| Crystal | Symmetry | Functional | Real part of the dielectric function at 633 nm | Imaginary relative permittivity (2nk) at 633 nm |
|---|---|---|---|---|
| Mg2Au3Zn2 | Cmmm | r²SCAN | -23 | 19 |
| Nb5Co | Cmmm | r²SCAN | -8.2 | 30 |
| TiZn | P4/mmm | r²SCAN | 0.54 | 18 |
| WAl2 | Cmcm | r²SCAN | 15 | 15 |
| AgZn4Al7 | P-3m1 | r²SCAN | -35 | 29 |
| ScAuZn | P-62m | r²SCAN | -8.3 | 28 |
| Ca2Ir4Ga3Al | P-4m2 | r²SCAN | -1.6 | 23 |
| MnAuAl2 | P4/mmm | r²SCAN | -3.6 | 18 |
| ScMg3Au12 | P4/mmm | r²SCAN | -13 | 9.0 |
| CaMg4Si2 | P4_2/mnm | r²SCAN | 8.2 | 28 |
| Ba2Pd4GeBi3 | P-4m2 | r2SCAN+rVV10 | -6.1 | 8.1 |
| Ni3AuN | Pm-3m | r²SCAN | 1.6 | 9.4 |